## MgZr<sub>2</sub>Ir<sub>2</sub> (P4/mbm, no. 127)
r2SCAN results
mean Bader charge (Mg): 1.39 e
mean Bader charge (Zr): 1.64 e
mean Bader charge (Ir): -2.34 e

## BaCaAl<sub>4</sub>O<sub>8</sub> (Pm, no. 6), under biaxial strain of -1.5% in the (100) plane
PET-OMat-S (machine-learned potential) results
energy relative to the unstrained cell: 4.040 meV/atom
mean in-plane stress, positive in tension: -3.859 GPa

## YSc<sub>3</sub>Mg<sub>12</sub> (P4/mmm, no. 123)
r2SCAN results
theoretical band gap: 0.0 eV

## α-beryllium hydride
r2SCANh results
bulk modulus: 27 GPa